{"compound": "non-crystalline ZrSiO (atomic ratio Zr:Si:O = 16.7:16.7:66.7)", "system": "substitutional Nb impurity at the Zr site, averaged over sites", "method": "HSE06", "remark": "this method missed its lab check; a learned potential made the glass; only 2 of 6 sites gave a value", "E_vert(0→-1) referenced to the valence band maximum [eV]": 5.41, "vertical defect level below Ec, charge state 0 to -1 [eV]": 0.09}